Calculated properties

formula	space group	theory	result
AuCuSn	No. 44	PBEsol	ΔH<sub>f</sub> 0.0 eV atom⁻¹
Li4Cr2Ti3V3O16	P1	r²SCAN+U	largest atomic magnetic moment 2.40 μB; saturation magnetization 0.00 T; energy of the lowest non-ferromagnetic order relative to the ferromagnetic state -13 meV per magnetic atom
CsMgMoF6	Imma	r²SCAN+U	shortest Mg–F distance 1.93 Å; shortest Mo–F distance 2.05 Å; shortest Cs–F distance 3.12 Å
Mo<sub>2</sub>RuNi	No. 123	PBEsol	bulk modulus B 286 GPa